Computed values

formula	symmetry	system	theory	result
ZrGe₂O₆	P-31m, no. 162	at 300 K	r2SCAN	median mean free path Λ of thermal energy carriers 54 nm; median velocity of the phonons responsible for heat conduction 4.2 km/s; median heat-carrier lifetime 11 ps
CdZr₂Mg₂	I4/mmm, no. 139	-	PBEsol	minimum optical phonon frequency ω_min at the Γ point (imaginary modes negative) 96.51 1/cm